When Zn2SnTeSe3 (space group Cm, #8) is calculated with PET-MAD-S 1.6 (machine-learned potential), the unit cell volume (14 atoms) is 382.2 Å³.